Simulation summary

Calculations on amorphous Lu–Hf–Ti–O (13.1 at.% Lu, 12.1 at.% Hf, 10.3 at.% Ti and 64.5 at.% O) with r2SCAN+rVV10 (remark: a learned potential made the glass) yield a minimum thermal conductivity κ_min at room temperature from the Cahill model of 0.89 W m-1 K-1, a high-temperature minimum thermal conductivity (Cahill model) of 0.99 W m-1 K-1, a longitudinal elastic wave speed of 4.78 km s⁻¹ and a transverse acoustic velocity of 2.49 km s⁻¹.
Calculations on amorphous Nb–Si–Ti–O (23 at.% Nb, 4.4 at.% Si, 2.1 at.% Ti and 70.5 at.% O) with r2SCAN+rVV10 (remark: a learned potential made the glass; the cells have voids) yield a minimum thermal conductivity κ_min at room temperature from the Cahill model of 0.78 W m-1 K-1, a high-temperature minimum thermal conductivity (Cahill model) of 0.84 W m-1 K-1, a longitudinal elastic wave speed of 4.37 km s⁻¹ and a transverse acoustic velocity of 2.53 km s⁻¹.
With r2SCAN+rVV10, we obtain for amorphous In54Sn32Ga14 oxide (remark: a learned potential made the glass) a minimum thermal conductivity κ_min at room temperature from the Cahill model of 0.94 W m-1 K-1, a high-temperature minimum thermal conductivity (Cahill model) of 1.1 W m-1 K-1, a longitudinal elastic wave speed of 5.14 km s⁻¹ and a transverse acoustic velocity of 2.65 km s⁻¹.
Calculations on amorphous Zr–Ta–O (16.4 at.% Zr, 14.5 at.% Ta and 69.1 at.% O) with r2SCAN+rVV10 (remark: a learned potential made the glass) yield a minimum thermal conductivity κ_min at room temperature from the Cahill model of 0.89 W m-1 K-1, a high-temperature minimum thermal conductivity (Cahill model) of 0.98 W m-1 K-1, a longitudinal elastic wave speed of 4.73 km s⁻¹ and a transverse acoustic velocity of 2.50 km s⁻¹.
Calculations on amorphous Nb–La–O (18.6 at.% Nb, 14 at.% La and 67.4 at.% O) with r2SCAN+rVV10 (remark: a learned potential made the glass) yield a minimum thermal conductivity κ_min at room temperature from the Cahill model of 0.76 W m-1 K-1, a high-temperature minimum thermal conductivity (Cahill model) of 0.82 W m-1 K-1, a longitudinal elastic wave speed of 4.43 km s⁻¹ and a transverse acoustic velocity of 2.24 km s⁻¹.
Calculations on amorphous Al–Si–Ti–O (22.6 at.% Al, 9.3 at.% Si, 5.2 at.% Ti and 62.9 at.% O) with r2SCAN+rVV10 (remark: a learned potential made the glass) yield a minimum thermal conductivity κ_min at room temperature from the Cahill model of 1.3 W m-1 K-1, a high-temperature minimum thermal conductivity (Cahill model) of 1.7 W m-1 K-1, a longitudinal elastic wave speed of 7.28 km s⁻¹ and a transverse acoustic velocity of 4.04 km s⁻¹.
With r2SCAN+rVV10, we obtain for amorphous Hf–Sc–Mg–O (28.4 at.% Hf, 4.5 at.% Sc, 1.7 at.% Mg and 65.3 at.% O) (remark: a learned potential made the glass) a minimum thermal conductivity κ_min at room temperature from the Cahill model of 0.95 W m-1 K-1, a high-temperature minimum thermal conductivity (Cahill model) of 1.1 W m-1 K-1, a longitudinal elastic wave speed of 4.93 km s⁻¹ and a transverse acoustic velocity of 2.60 km s⁻¹.
With r2SCAN+rVV10, we obtain for amorphous In–Zn–O (36.1 at.% In, 4.9 at.% Zn and 59 at.% O) (remark: a learned potential made the glass) a minimum thermal conductivity κ_min at room temperature from the Cahill model of 0.88 W m-1 K-1, a high-temperature minimum thermal conductivity (Cahill model) of 0.98 W m-1 K-1, a longitudinal elastic wave speed of 4.97 km s⁻¹ and a transverse acoustic velocity of 2.43 km s⁻¹.